Formula; Symmetry; Functional; Remark; Result
Mn₃Si; Pm3̄m; DFT (r2SCAN); -; "volume of the unit cell 49.20 Å³; number of atoms in the cell 4; volume per atom 12.30 Å³"
KNa₂BiBr₆; R3; HISS; -; "volume of the unit cell (hexagonal axes) 1026 Å³; number of formula units Z 3"
LiAlO₂; P3m1; DFT-PBE; -; "volume of the unit cell 41.10 Å³; number of formula units Z 1"
Ag₂HgI₄; I4̄; r2SCAN+rVV10; -; "volume of the unit cell 508.5 Å³; number of formula units Z 2"
Sc₄BiSb₃Te₄; I4mm; OFR2; -; "volume of the unit cell 644.6 Å³; number of atoms in the cell 24"
α-PbO2-type TiO₂; -; MACE-MPA-0 (machine-learned potential); -; "volume of the unit cell 126.9 Å³; number of formula units Z 4"
SrMgO₂; P4/nmm; DFT (r2SCAN); -; volume of the unit cell (8 atoms) 109.3 Å³
La2CTe; R-3m; DFT (r2SCAN); -; "volume of the unit cell (hexagonal axes) 326.9 Å³; number of formula units Z 3"
CTe₃Se; Cm; rev-vdW-DF2; -; "volume of the unit cell 512.2 Å³; number of formula units Z 4; volume per atom 25.61 Å³"
K₂HgTe; Fm3̄m; DFT (r2SCAN); -; volume of the unit cell (Z = 4) 571.4 Å³
TaIr; Pnma; r2SCAN+SOC; doubtful: it relaxed to a cell whose proportions differ from the given one's by over 8%; "volume of the unit cell (Z = 4) 133.2 Å³; volume per atom 16.64 Å³"
TiGa₂; Cmmm; DFT (r2SCAN); -; "volume of the unit cell (12 atoms) 185.0 Å³; volume per atom 15.42 Å³"
AgCu₂AsTe₄; I4̄2m; MACE-MPA-0 (machine-learned potential); -; "volume of the unit cell 461.9 Å³; number of formula units Z 2"
InAl2N3; I-4m2; DFT-PBEsol; -; "volume of the unit cell 143.5 Å³; number of atoms in the cell 12; volume per atom 11.96 Å³"
LaRhS₃; Pnma; hybrid DFT (HSE06); -; volume of the unit cell (Z = 4) 386.2 Å³
IrCoSi₂; P2₁; DFT-PBEsol; -; volume of the unit cell (Z = 2) 95.97 Å³
cubic NaClO₃; -; rVV10; -; "volume of the unit cell 280.0 Å³; number of atoms in the cell 20"
Cs2RbAsF6; Fm-3m; MACE-MPA-0 (machine-learned potential); -; "volume of the unit cell (40 atoms) 881.5 Å³; volume per atom 22.04 Å³"
Zr₂SI₂; P3̄m1; DFT-PBE; -; volume of the unit cell (Z = 1) 145.6 Å³
Tl2Ga2Se3S; Aea2; DFT (r2SCAN); -; "volume of the unit cell 855.7 Å³; number of formula units Z 4; volume per atom 26.74 Å³"
Ga₆AlBN₄As₄; P1; DFT (r2SCAN); -; "volume of the unit cell 248.9 Å³; number of formula units Z 1"
AgAlSiSe₄; I4̄; r2SCAN+D3(BJ)+SOC; -; "volume of the unit cell 337.7 Å³; number of atoms in the cell 14"
K₂BiO₃F; I4mm; DFT-PBEsol; -; "volume of the unit cell 234.6 Å³; number of atoms in the cell 14; volume per atom 16.76 Å³"
delafossite CuScO₂; R3̄m; MACE-MPA-0 (machine-learned potential); -; "volume of the unit cell (hexagonal axes) 157.4 Å³; number of atoms in the cell 12"